Calculated properties

[r²SCAN] InGa2F9 (P321) (remark: signs depend on the cell's orientation): e11 = 0.31 C/m2, e14 = -0.25 C/m2
[r²SCAN] CaGe(SO4)3 (R3c) (remark: signs depend on the cell's orientation): e15 = 0.00 C/m2, e22 = 0.05 C/m2, e31 = 0.14 C/m2, e33 = 0.25 C/m2
[r²SCAN+rVV10 and r²SCAN] silver scandium gallium selenide Ag2ScGaSe4 (I-4) (remark: signs depend on the cell's orientation): e14 = 0.19 C/m2, e15 = -0.04 C/m2, e31 = -0.05 C/m2, e36 = 0.02 C/m2
[r²SCAN] RhSi3P2 (P1) (remark: signs depend on the cell's orientation): e21 = 0.12 C/m2, e22 = -0.11 C/m2, e23 = 0.02 C/m2, e24 = 0.05 C/m2, e25 = -0.03 C/m2, e26 = 0.02 C/m2
[r²SCAN] tantalum niobium oxide TaNbO5 (Cc) (remark: signs depend on the cell's orientation): e11 = -1.08 C/m2, e12 = -0.17 C/m2, e13 = -0.23 C/m2, e15 = 1.10 C/m2, e24 = 2.00 C/m2, e26 = -0.97 C/m2
[r²SCAN and HSE06] Y2MnO2Se2 (P-4m2) (remark: signs depend on the cell's orientation): e15 = 0.40 C/m2, e31 = 0.02 C/m2
[r²SCAN+rVV10 and r²SCAN] silver vanadium telluride Ag3VTe4 (P-43m) (remark: signs depend on the cell's orientation): e14 = -0.18 C/m2
[r²SCAN+rVV10 and r²SCAN] PS3F (Pc) (remark: signs depend on the cell's orientation): e31 = -0.01 C/m2, e32 = -0.01 C/m2, e33 = 0.08 C/m2, e35 = -0.02 C/m2
[r²SCAN] barium calcium tungsten nitride BaCa2WN4 (Pmn21) (remark: signs depend on the cell's orientation): e15 = 0.21 C/m2, e24 = 0.37 C/m2, e31 = 0.54 C/m2, e32 = 0.37 C/m2, e33 = -0.68 C/m2
[r²SCAN] CuAlTeSe (Cc) (remark: signs depend on the cell's orientation): e31 = 0.02 C/m2, e32 = -0.01 C/m2, e33 = 0.00 C/m2, e35 = 0.00 C/m2
[r²SCAN] Ga5As2PS3 (Pmm2) (remark: signs depend on the cell's orientation): e15 = -0.28 C/m2, e24 = -0.15 C/m2, e31 = -0.17 C/m2, e32 = 0.05 C/m2, e33 = 0.01 C/m2
[r²SCAN] zinc platinum oxide Zn2PtO4 (P4322) (remark: signs depend on the cell's orientation): e14 = 0.02 C/m2
[r²SCAN] Cu2SiTe2Se (Cmc21) (remark: signs depend on the cell's orientation): e15 = 0.06 C/m2, e24 = 0.17 C/m2, e31 = 0.06 C/m2, e32 = -0.06 C/m2, e33 = -0.51 C/m2
[r²SCAN+rVV10 and r²SCAN] SrTeSe2 (Pm) (remark: signs depend on the cell's orientation): e31 = 0.41 C/m2, e32 = 1.15 C/m2, e33 = 0.56 C/m2, e35 = -0.58 C/m2
[r²SCAN] HfOS (P213) (remark: signs depend on the cell's orientation): e14 = -0.62 C/m2
[r²SCAN+rVV10 and r²SCAN] Mg3HgSe4 (P-43m) (remark: signs depend on the cell's orientation): e14 = 0.27 C/m2
[r²SCAN] betaII-Li3VO4 (remark: signs depend on the cell's orientation): e15 = 0.15 C/m2, e24 = 0.18 C/m2, e31 = 0.33 C/m2, e32 = 0.29 C/m2, e33 = -0.72 C/m2
[r²SCAN+U and HSE06] CeB4O6(OH)2Cl (Cc) (remark: signs depend on the cell's orientation): e31 = -0.03 C/m2, e32 = -0.12 C/m2, e33 = 0.15 C/m2, e35 = -0.03 C/m2
[r²SCAN+rVV10 and r²SCAN] intermetallic SrCaAuBi (F-43m) (remark: signs depend on the cell's orientation): e14 = 0.05 C/m2
[r²SCAN] ScGe2TaO8 (I-4m2) (remark: signs depend on the cell's orientation): e15 = -0.62 C/m2, e31 = -0.24 C/m2
[r²SCAN] ordered Mg0.25Zn0.75WO4 (P2) (remark: signs depend on the cell's orientation): e34 = -0.19 C/m2, e36 = -0.04 C/m2
[r²SCAN] STAS (Sr3Al3TaSi2O14) (remark: signs depend on the cell's orientation): e11 = -0.43 C/m2, e14 = 0.04 C/m2
[r²SCAN] Cu2SiS3 (Cmc21) (remark: signs depend on the cell's orientation): e15 = -0.03 C/m2, e24 = 0.05 C/m2, e31 = -0.06 C/m2, e32 = -0.15 C/m2, e33 = -0.11 C/m2
[r²SCAN] Ca4HoO(BO3)3 (Cm) (remark: signs depend on the cell's orientation): e31 = 0.35 C/m2, e32 = 0.54 C/m2, e33 = -0.17 C/m2, e35 = -0.12 C/m2
[r²SCAN] MnAlSi (I4mm) (remark: signs depend on the cell's orientation): e15 = 0.82 C/m2, e31 = -0.03 C/m2, e33 = -2.07 C/m2
[r²SCAN] calcium oxide CaO3 (Aea2) (remark: signs depend on the cell's orientation): e15 = 0.26 C/m2, e24 = 0.31 C/m2, e31 = 0.37 C/m2, e32 = 0.53 C/m2, e33 = -0.71 C/m2
[r²SCAN+rVV10 and r²SCAN] ZnAl2TeSe3 (P1) (remark: signs depend on the cell's orientation): e11 = -0.03 C/m2, e12 = -0.04 C/m2, e13 = -0.03 C/m2, e14 = 0.08 C/m2, e15 = 0.03 C/m2, e16 = 0.00 C/m2
[r²SCAN] ZnP2 (Pna21) (remark: signs depend on the cell's orientation): e15 = 0.02 C/m2, e24 = -0.02 C/m2, e31 = -0.07 C/m2, e32 = -0.05 C/m2, e33 = 0.00 C/m2